Calculated properties

At the DFT-LDA level, diamond cubic elemental silicon shows a conventional cell volume (8 atoms) of 158.6 Å³ and a volume per atom of 19.83 Å³.
At the r2SCAN+rVV10 level, CsCdIBr2 (P21/m) shows a conventional cell volume (10 atoms) of 386.0 Å³ and a volume per atom of 38.60 Å³.